monoclinic K<sub>3</sub>RbFr<sub>2</sub>H<sub>6</sub> (Cm, #8) was studied in HSE (remark: doubtful: it includes the strain energy of another functional's geometry), where its energy of mixing ΔE<sub>mix</sub> (reference states: FrK<sub>2</sub>H<sub>3</sub> and FrRb<sub>2</sub>H<sub>3</sub>, both in space group P-3m1) equals 1.689 meV/atom.